Calculated properties

C (111) (Fd3̄m) deposited on BaAgP (0001) (P6₃/mmc) was studied in r2SCAN+rVV10, where its closest atomic contact across the interface equals 2.64 Å.
Within r2SCAN+rVV10, rhombohedral AlGePo (R3̄m, No. 166) is found to have an energy spacing of the two uppermost valence bands of 0.59 eV.
In the lab, SnZnP2 (chalcopyrite, I-42d) at ambient pressure shows a band gap of 1.66 eV (at Γ). Within mBJ+SOC, tetragonal SnZnP₂ (P4̄m2, No. 115) (P = 8 GPa) is found to have a calculated band gap of 1.40 eV.
Na3Cr2SbTe6 (C2/m) was studied in r2SCAN+rVV10 shifted to the HSE06 gap, where its calculated absorption onset relative to the band gap equals 0.09 eV, its lowest photon energy with direct absorption coefficient α_dir ≥ 10 μm⁻¹ equals 1.78 eV, its direct absorption coefficient at 589 nm equals 22 per μm and its ideal solar cell efficiency η (thickness L = 0.5 μm, direct absorption) equals 17.7 %.
Within r2SCAN+rVV10, triclinic C₁₇H₁₁Cl₂N₃Zn (P1̄, No. 2) is found to have a ΔH_f of -0.10 eV per atom.
Within r2SCAN meta-GGA, tetragonal CoMnCaP₂ (I4̄m2, No. 119) is found to have a B_0 of 91 GPa.
A gallium-on-palladium substitution (Ga_Pd) in B2 AlPd (Pm3̄m, No. 221) (12.5% Ga-doped) was studied in r2SCAN+SOC, where its density of states within about 0.4 eV of the Fermi energy equals 0.257 states/eV per atom.
orthorhombic NbSCl (Pnnm, No. 58) was studied in HSE06+D3, where its calculated smallest direct band-gap energy E_g,dir equals 1.63 eV, its calculated E_g^SOC equals 1.17 eV, its ρ_calc equals 4.86 g/cm3 and its E_compound − E_competing phases equals 71 meV atom⁻¹.
monoclinic InKRb₂I₃Br (Pm, No. 6) was studied in DFT (PBEsol), where its B_0 equals 13 GPa.
Within r2SCAN meta-GGA, Li4Ca5Pt4 (I4/m) is found to have a ratio of absorption cross-section to particle volume for a small sphere suspended in water at wavelengths of 400 to 700 nm of 28 μm²/μm³ and a ratio of absorption cross-section to particle volume for a small sphere suspended in water at wavelengths of 700 to 1350 nm of 6.8 μm²/μm³.
Within r2SCAN meta-GGA, a copper-on-cobalt substitution (Cu_Co) in tetragonal In₅CoSc (P4/mmm, No. 123) (1 in every 4 substituted) is found to have a density of states within about 0.4 eV of the Fermi energy of 0.410 states/eV per atom.
trigonal Ga₂Cr₃NbC₂ (P3m1, No. 156) was studied in r2SCAN meta-GGA, where its μ_Nb equals -0.09 μ_B.
tetragonal NiCo₂Fe₅ (P4₂/mmc, No. 131) was studied in MEAM (force field), where its shear sound speed (polycrystalline) equals 2.943 km/s and its Debye temperature from elastic constants equals 434.6 K.
ScSi (001) (Cmcm) deposited on Hf (101̄0) (P6₃/mmc) was studied in r2SCAN+rVV10, where its work of separation per unit area equals 2.87 J/m2, its closest atomic contact across the interface equals 2.58 Å and its ΔΦ (film relative to the substrate) equals -0.225 eV.
Within r2SCAN with HSE06 band edges, interstitial fluorine (Fᵢ) in rhombohedral PbBaF₆ (R3̄, No. 148) is found to have a zero-phonon line (ZPL) for electron capture at q = 0 of 2.82 eV and a reorganisation energy λ for electron capture by a centre of charge 0 of 2.37 eV.
Within r2SCAN meta-GGA, rhombohedral Pd₄Lu₃ (R3̄, No. 148) (wavelength: 633, thickness: 10) is found to have a lowest plasma energy E_p over electric-field directions of 3.29 eV, a ratio of the second-largest to the largest principal plasma energy of 1, a R(633 nm) of 57 %, a plasmonic figure of merit −ε′/ε″ at 633 nm of 0.55, a L* of 74 and an a* (+ red, − green) of 7.
monoclinic CdCu₂SiS₂Te₂ (C2, No. 5) was studied in DFT (PBEsol), where its E_onset (α = 10 μm⁻¹) equals 1.817 eV, its R(589 nm) equals 35.52 %, its refractive index n (λ = 589 nm) equals 3.748, its optical extinction coefficient at a wavelength of 589 nm equals 0.841, its refractive index n (λ = 193 nm) equals 1.773 and its optical extinction coefficient at a wavelength of 193 nm equals 2.083.
Electrons in Ba2YNbO6 (Fm-3m) was studied in r2SCAN + SOC, where its Seebeck coefficient α for a doping density of 1e+18/cm³ at room temperature equals -674 uV/K, its Seebeck coefficient α for a doping density of 1e+19/cm³ at room temperature equals -476 uV/K, its Seebeck coefficient α for a doping density of 1e+20/cm³ at room temperature equals -280 uV/K and its Seebeck coefficient α for a doping density of 1e+21/cm³ at room temperature equals -93 uV/K.
Within r2SCAN meta-GGA, tetragonal CrWAsO (P4/nmm, No. 129) is found to have a density of states at the Fermi energy including spin-orbit interaction of 0.27 per eV per atom.
hexagonal ZnPtMg (P6̄2m, No. 189) was studied in r2SCAN meta-GGA, where its ω_p equals 6.19 eV, its RMS Fermi velocity equals 9.37 ×10⁵ m/s, its figure of merit ρ_0λ equals 12.6 ×10⁻¹⁶ Ω m², its smallest principal plasma frequency equals 5.90 eV, its maximum Drude plasma frequency equals 6.33 eV and its resistivity scaling figure of merit ρλ for the best axis equals 12.3 ×10⁻¹⁶ Ω m².
Within r2SCAN+rVV10, monoclinic ScCe₂Rb₃S₆ (C2/m, No. 12) is found to have an electron mass 11° off the [101] direction of 0.87 m_0, an electron effective mass along b of 0.88 m_0 and an electron mass 5° off the [101̄] direction of 1.0 m_0.
The (0001) surface of EuZnSi (P63/mmc) (ending in ZnSi over Eu and, on the other side, ending in Eu over ZnSi) was studied in r2SCAN meta-GGA, where its γ_avg equals 1.21 J/m2 and its average tensile surface stress (τ_11 + τ_22)/2 equals -0.1 N/m.
Pd₃Ni/a-HfSiO₄ was studied in r2SCAN with HSE06 band edges (remark: a learned potential made the glass; doubtful), where its hole injection barrier equals 3.623 eV.
Cu2O3 (Cmmm) was studied in r2SCAN meta-GGA, where its V/N equals 9.9 Å^3/atom.